Ti₉SnO₂₀ in C2/m, valence-band holes by HSE06 + spin-orbit coupling -> peak thermoelectric power factor per relaxation time at 300 K 5.8 ×10¹⁰ W/(m K² s), peak thermoelectric power factor per relaxation time at 600 K 14 ×10¹⁰ W/(m K² s), peak thermoelectric power factor per relaxation time at 900 K 22 ×10¹⁰ W/(m K² s)
SrHfGeO5 in C2/c, electrons by r²SCAN + spin-orbit coupling -> peak thermoelectric power factor per relaxation time at 300 K 2.8 ×10¹⁰ W/(m K² s), peak thermoelectric power factor per relaxation time at 600 K 7.5 ×10¹⁰ W/(m K² s), peak thermoelectric power factor per relaxation time at 900 K 13 ×10¹⁰ W/(m K² s)
rock-salt BaS in Fm-3m, holes by r²SCAN + spin-orbit coupling -> peak thermoelectric power factor per relaxation time at 300 K 39 ×10¹⁰ W/(m K² s), peak thermoelectric power factor per relaxation time at 600 K 98 ×10¹⁰ W/(m K² s), peak thermoelectric power factor per relaxation time at 900 K 140 ×10¹⁰ W/(m K² s)
MgAs₂ in I4₁22, valence-band holes by r²SCAN + spin-orbit coupling -> highest power factor normalised by the relaxation time at 300 K with a Seebeck coefficient of magnitude no less than 100 microvolts per K 2.7 ×10¹⁰ W/(m K² s), highest power factor normalised by the relaxation time at 600 K with a Seebeck coefficient of magnitude no less than 100 microvolts per K 8.5 ×10¹⁰ W/(m K² s)
BaLaAuO3 in Cmcm, electrons by HSE06 + spin-orbit coupling -> peak thermoelectric power factor per relaxation time at 300 K 11 ×10¹⁰ W/(m K² s), peak thermoelectric power factor per relaxation time at 600 K 21 ×10¹⁰ W/(m K² s), peak thermoelectric power factor per relaxation time at 900 K 30 ×10¹⁰ W/(m K² s)
LuSF in R-3m, holes by HSE06 + spin-orbit coupling -> peak thermoelectric power factor per relaxation time at 300 K 6.7 ×10¹⁰ W/(m K² s), peak thermoelectric power factor per relaxation time at 600 K 20 ×10¹⁰ W/(m K² s), peak thermoelectric power factor per relaxation time at 900 K 33 ×10¹⁰ W/(m K² s)
LiZnSb in F-43m, electrons by r²SCAN + spin-orbit coupling (remark: The undoped crystal's own electrons and holes change the coefficient by 10 μV/K or more up to 10¹⁸ per cm³ at 900 K, and the second set's often at heavier doping and lower temperature too. Those values hang on the gap, and on giving electrons and holes the same relaxation time. r2SCAN usually makes a gap too narrow. HSE06 gives these bands a gap of 1.17 eV) -> highest power factor normalised by the relaxation time at 300 K with a Seebeck coefficient of magnitude no less than 100 microvolts per K 32 ×10¹⁰ W/(m K² s)
CaAl12Si4O27 in P-3, holes by r²SCAN + spin-orbit coupling (remark: The holes are so heavy that they may hop rather than move in bands, which the calculation assumes) -> peak thermoelectric power factor per relaxation time at 300 K 9.9 ×10¹⁰ W/(m K² s), peak thermoelectric power factor per relaxation time at 600 K 12 ×10¹⁰ W/(m K² s), peak thermoelectric power factor per relaxation time at 900 K 13 ×10¹⁰ W/(m K² s)
PdAu₂F₆ in P1̄, conduction electrons by HSE06 + spin-orbit coupling -> peak thermoelectric power factor per relaxation time at 300 K 13 ×10¹⁰ W/(m K² s), peak thermoelectric power factor per relaxation time at 600 K 27 ×10¹⁰ W/(m K² s), peak thermoelectric power factor per relaxation time at 900 K 33 ×10¹⁰ W/(m K² s)
RbSbBrF₃ in P1̄, conduction electrons by r²SCAN + spin-orbit coupling -> highest power factor normalised by the relaxation time at 300 K with a Seebeck coefficient of magnitude no less than 100 microvolts per K 4.5 ×10¹⁰ W/(m K² s)
Zn₂SnSiP₄ in I4̄, conduction electrons by HSE06 + spin-orbit coupling -> peak thermoelectric power factor per relaxation time at 300 K 13 ×10¹⁰ W/(m K² s), peak thermoelectric power factor per relaxation time at 600 K 42 ×10¹⁰ W/(m K² s), peak thermoelectric power factor per relaxation time at 900 K 79 ×10¹⁰ W/(m K² s)
X2-Sc2SiO5 in C2/c, electrons by r²SCAN + spin-orbit coupling -> peak thermoelectric power factor per relaxation time at 300 K 8.1 ×10¹⁰ W/(m K² s), peak thermoelectric power factor per relaxation time at 600 K 10 ×10¹⁰ W/(m K² s), peak thermoelectric power factor per relaxation time at 900 K 11 ×10¹⁰ W/(m K² s)
TiSn₂O₆ in P4₂/mnm, conduction electrons by r²SCAN + spin-orbit coupling -> peak thermoelectric power factor per relaxation time at 300 K 5.0 ×10¹⁰ W/(m K² s), peak thermoelectric power factor per relaxation time at 600 K 16 ×10¹⁰ W/(m K² s), peak thermoelectric power factor per relaxation time at 900 K 27 ×10¹⁰ W/(m K² s)
CuGa2AsS2 in I-4m2, electrons by r²SCAN + spin-orbit coupling (remark: The undoped crystal's own electrons and holes change the coefficient by 10 μV/K or more up to 10¹⁸ per cm³ at 600 K and up to 10¹⁹ at 900 K, and the second set's often at heavier doping and lower temperature too. Those values hang on the gap, and on giving electrons and holes the same relaxation time. r2SCAN usually makes a gap too narrow. HSE06 gives these bands a gap of 1.14 eV) -> highest power factor normalised by the relaxation time at 600 K with a Seebeck coefficient of magnitude no less than 100 microvolts per K 3.6 ×10¹⁰ W/(m K² s)
La₃MoN₅ in I4/mcm, valence-band holes by HSE06 + spin-orbit coupling -> peak thermoelectric power factor per relaxation time at 300 K 29 ×10¹⁰ W/(m K² s), peak thermoelectric power factor per relaxation time at 600 K 67 ×10¹⁰ W/(m K² s), peak thermoelectric power factor per relaxation time at 900 K 93 ×10¹⁰ W/(m K² s)
ScInSnF₆ in P3m1, conduction electrons by HSE06 + spin-orbit coupling -> peak thermoelectric power factor per relaxation time at 300 K 8.2 ×10¹⁰ W/(m K² s), peak thermoelectric power factor per relaxation time at 600 K 25 ×10¹⁰ W/(m K² s), peak thermoelectric power factor per relaxation time at 900 K 40 ×10¹⁰ W/(m K² s)